Calculated properties

Ga4AlAs4Sb in R3m by DFT (PBEsol) -> cell volume (hexagonal axes, 30 atoms) 715.6 Å³, volume per atom 23.85 Å³
Ru2SrO4 in P21/m by r2SCAN meta-GGA -> unit-cell volume 182.1 Å³, number of formula units Z 2
C32H24Br4N8O10Zn in P-1 by r²SCAN+rVV10 -> unit cell volume 832.7 Å³, number of atoms in the cell 79
Nb6In2P3S6 in P-62m by r2SCAN meta-GGA -> unit cell volume (Z = 1) 330.3 Å³